{"formula": "orthorhombic AuSc₅Sb₂", "sg": "Pbam, no. 55", "xc": "r2SCAN", "energy of formation [eV/atom]": -0.83}